DFT results

DFT (r2SCAN) predicts that Co1 In2 Zr6 in P-62m (remark: the magnetic order is undecided) has a total magnetic moment of 1.64 μB per formula unit.
DFT (r2SCAN) predicts that Hg1 Ho2 O4 in C2/m (remark: 4f moments left out) has a magnetic moment per formula unit of 0.00 μB.
DFT (r2SCAN) gives Rb2Al2As2O7 in P-3m1 a net magnetic moment per f.u. of 0.00 μB.
DFT (r2SCAN) gives aluminum azide in I-4 a magnetic moment of 0.00 μB/formula unit.
DFT (r2SCAN) gives C4 Lu3 Mn1 in Immm a total spin moment per formula unit of 0.00 μB.
DFT (r2SCAN) gives B5 C1 K1 in P4/nmm a net moment per formula unit of 0.00 μB.
DFT (r2SCAN) predicts that Hf1 Mn3 Pd1 Rh3 in R-3m has a net moment per formula unit of 13.95 μB.
r²SCAN+U+rVV10 predicts that vanadium(II) bromide in P-3m1 has a net moment of 0.00 μB/formula unit.
DFT (r2SCAN) predicts that NaZnGe in Imm2 has a total magnetic moment of 0.00 μB/formula unit.
HSE06+D3 predicts that Cd1 I5 La1 in C2/m has a total spin moment of 0.00 μB/formula unit.
DFT (r2SCAN) gives Mn1 Pd4 in P-1 a net magnetic moment of 0.00 μB per formula unit.
DFT (r2SCAN) predicts that Fe2 Ge1 Ni8 in C2/m has a total magnetic moment per formula unit of 10.44 μB.
r²SCAN+U gives NaBaVO4 in P1 a net magnetic moment of 0.00 μB/formula unit.
DFT (r2SCAN) gives F3 Fe1 Li1 in Cmc2₁ a net magnetic moment of 0.00 μB per formula unit.
DFT (r2SCAN) predicts that Ru2 Sb1 Y1 in Fm-3m has a net magnetisation of 0.00 μB per formula unit.
DFT (r2SCAN) predicts that Ag3 As2 Cs3 in R-3m has a magnetic moment of 0.00 μB per formula unit.